Calculated properties

Within DFT (r2SCAN), a TaMo<sub>5</sub>(100) slab (space group C2/m, No. 12) (terminated by 2 Mo over TaMo) is found to have a work function of 3.9 eV.
Within DFT (r2SCAN), the (103) surface of Fe8C (space group I4/mmm) is found to have a work function of 4.3 eV.
a Nb<sub>4</sub>W<sub>2</sub>Mo<sub>3</sub>(01-13) slab (space group P-3m1, No. 164) was studied in DFT (r2SCAN), where its work function equals 4.6 eV.
an Y<sub>2</sub>MgGe<sub>2</sub>(100) slab (space group P4/mbm, No. 127) (terminated by Mg over Ge) was studied in DFT (r2SCAN), where its work function equals 3.9 eV.
an YPtIn(210) slab (space group Pnma, No. 62) was studied in DFT (r2SCAN), where its work function equals 3.7 eV.
a B20 cobalt monosilicide(100) slab (terminated by CoSi over CoSi) was studied in DFT (r2SCAN), where its work function equals 4.6 eV. Measurements on CoSi (P213) find a work function of 4.87 eV (polycrystal).
Within DFT (r2SCAN), an ordered Sn<sub>0.75</sub>Ge<sub>0.25</sub>(100) slab (space group P-4m2, No. 115) (terminated by 2 Sn over SnGe) is found to have a work function of 4.4 eV.
Within DFT (r2SCAN), an YMnRuGe<sub>2</sub>(103) slab (space group I-4m2, No. 119) (terminated by Mn over Ge) is found to have a work function of 3.9 eV.
Within HSE12s, a thin film exposing the (001) face of Mg<sub>3</sub>PtPd (t<sub>film</sub> ≈ 9 Å, surface ∥ parent {110}_tet, Ag replacing the outermost Mg) is found to have a work function of 4.4 eV.
The (011) surface of CaNiPt (space group Imma) (ending in half a plane of Pt over Ca) was studied in DFT (r2SCAN), where its work function equals 2.9 eV.
A thin film exposing the (110) face of Fe<sub>4</sub>Ge (thickness ≈ 9 Å, Mo substituted for the outermost Fe) was studied in DFT (PBEsol), where its work function equals 4.3 eV.
Within r2SCAN+rVV10, a Ca<sub>5</sub>As<sub>3</sub>(10-10) slab (space group P6<sub>3</sub>/mcm, No. 193) (terminated by CaAs over Ca) is found to have a work function of 2.6 eV.
Within DFT (r2SCAN), a manganese(211) slab (space group I-43m, No. 217) (terminated by 4 Mn (out of 6 Mn) over 2 Mn) is found to have a work function of 4.1 eV. In the lab, Mn (I-43m) shows a work function of 3.76 eV (photoelectric).
Within DFT (r2SCAN), a Nb<sub>2</sub>Au<sub>2</sub>C(0001) slab (space group P-3m1, No. 164) is found to have a work function of 4.9 eV.
Within DFT (r2SCAN), a SmZnSn(10-10) slab (space group P6<sub>3</sub>/mmc, No. 194) (terminated by 0.5 Sm (out of 2 Sm) over Zn (out of ZnSn), Sn (out of ZnSn), 1.5 Sm (out of 2 Sm) and ZnSn) is found to have a work function of 3.0 eV.
a Rh<sub>4</sub>Cu(10-11) slab (space group R-3m, No. 166) (4.6-Å-thick slab) was studied in DFT (PBEsol), where its work function equals 5.1 eV.
a TaNb<sub>2</sub>B<sub>2</sub>(310) slab (space group P4/mbm, No. 127) was studied in DFT (r2SCAN), where its work function equals 4.1 eV.
a Ti<sub>2</sub>VAl<sub>3</sub>(010) slab (space group Cmmm, No. 65) (terminated by TiAl over VAl) was studied in DFT (r2SCAN), where its work function equals 4.2 eV.
Within DFT (r2SCAN), a Sc<sub>3</sub>RuZn<sub>2</sub>(101) slab (space group P4/mmm, No. 123) (terminated by ScZn over ScRu) is found to have a work function of 3.3 eV.
Within DFT (r2SCAN), a Zr<sub>3</sub>Pd<sub>2</sub>PtIn<sub>3</sub>(11-20) slab (space group P-62m, No. 189) (terminated by a half-occupied layer of In over Pd<sub>2</sub>Pt) is found to have a work function of 4.4 eV.
a TiW(001) slab (space group Pmmn, No. 59) (terminated by 2 Ti over TiW) was studied in DFT (r2SCAN), where its work function equals 4.6 eV.
Within DFT (PBEsol), a Pd<sub>4</sub>Cu<sub>3</sub>Al<sub>2</sub>(219) slab (space group I4/mmm, No. 139) is found to have a work function of 4.6 eV.
a Sc<sub>2</sub>InSe(11-20) slab (space group R-3m, No. 166) (3.6-Å-thick slab) was studied in hybrid DFT (HSE06), where its work function equals 3.5 eV.
Within DFT (r2SCAN), a Sc<sub>12</sub>MgCo<sub>5</sub>(010) slab (space group Immm, No. 71) is found to have a work function of 3.0 eV.